We ran MACE-MPA-0 (machine-learned potential) on In₃GaP₃Sb (#160) and found that its unit-cell volume (hexagonal axes, 24 atoms) is 656.0 Å³.

When LiBiO₃ (#148) is calculated with DFT (PBE), the unit-cell volume (hexagonal axes, Z = 6) is 391.5 Å³.

We ran DFT (PBEsol) on MoCuCo (#11) and found that its unit-cell volume is 72.85 Å³, its number of atoms in the cell is 6 and its volume per atom is 12.14 Å³.

We ran PET-OMat-S (machine-learned potential) on YCrAsS (P4/nmm) (remark: doubtful: it relaxed to a cell whose proportions differ from the given one's by over 8%) and found that its unit-cell volume (8 atoms) is 167.9 Å³ and its volume per atom is 20.99 Å³.

We ran DFT (PBE) on Cr₄MoCAs₄ (#156) and found that its unit-cell volume (10 atoms) is 132.9 Å³ and its volume per atom is 13.29 Å³.

We ran r2SCAN+rVV10 on Ca₉Sn₃Si₄O₁₆I₈ (#1) and found that its unit-cell volume (Z = 1) is 848.0 Å³ and its volume per atom is 21.20 Å³.

We ran N12 on InBiTe₂ (#166) and found that its unit-cell volume (hexagonal axes) is 399.1 Å³ and its number of atoms in the cell is 12.

We ran PET-MAD-S 1.6 (machine-learned potential) on TaW2Mo2 (Cm) and found that its unit-cell volume (10 atoms) is 162.1 Å³.

We ran r2SCAN meta-GGA on Sc₂NiH₉ (#71) and found that its unit-cell volume (Z = 2) is 153.6 Å³.

We ran HSE06 hybrid DFT on W₄Ni₃ (#191) and found that its unit-cell volume is 93.20 Å³ and its number of formula units Z is 1.

When Sr₂OF₂ (#65) is calculated with r2SCAN meta-GGA, the unit-cell volume is 169.6 Å³ and the number of formula units Z is 2.

We ran PET-OMAD-S (machine-learned potential) on Pt₈In₂P (#123) and found that its unit-cell volume is 172.2 Å³ and its number of atoms in the cell is 11.

We ran MS-B86bl on WCrFe (#74) and found that its unit-cell volume (Z = 4) is 146.7 Å³ and its volume per atom is 12.22 Å³.

When Nb2S3 (P6322) is calculated with r2SCAN meta-GGA, the unit-cell volume (Z = 4) is 371.6 Å³.

When Pb₆S₂TeSe₃ (#5) is calculated with DFT (PBEsol), the unit-cell volume is 677.0 Å³ and the number of atoms in the cell is 24.

When AlSb (#194) is calculated with PET-OMat-S (machine-learned potential) (remark: doubtful: it relaxed to a cell whose proportions differ from the given one's by over 8%), the unit-cell volume is 95.18 Å³ and the number of atoms in the cell is 4.

When MgZnAl (#107) is calculated with DFT (PBEsol), the unit-cell volume (Z = 2) is 102.4 Å³ and the volume per atom is 17.06 Å³.

When ordered AlP₀.₂₅Sb₀.₇₅ (#38) is calculated with DFT-LDA, the unit-cell volume is 417.4 Å³, the number of atoms in the cell is 16 and the volume per atom is 26.09 Å³.

When PdHf₂S₄ (#12) is calculated with r2SCAN meta-GGA, the unit-cell volume is 580.7 Å³ and the number of atoms in the cell is 28.

When BaIrNiAg (#160) is calculated with MACE-MPA-0 (machine-learned potential), the unit-cell volume (hexagonal axes) is 282.2 Å³ and the number of formula units Z is 3.

We ran MACE-MPA-0 (machine-learned potential) on Zr₂TiNbSi₄ (#6) and found that its unit-cell volume is 131.4 Å³ and its number of atoms in the cell is 8.

When LiAlSe₂ (#122) is calculated with r2SCAN meta-GGA, the unit-cell volume (Z = 4) is 370.9 Å³.

When ScH (#164) is calculated with r2SCAN meta-GGA, the unit-cell volume (4 atoms) is 52.80 Å³ and the volume per atom is 13.20 Å³.

We ran r2SCAN+D3(BJ) on In2Al2STe3 (P3m1) and found that its unit-cell volume is 249.1 Å³, its number of formula units Z is 1 and its volume per atom is 31.14 Å³.